Simulation summary

PbSnSSe in R3m; r2SCAN; lowest optical phonon at the zone centre (negative if imaginary): -42.94 cm⁻¹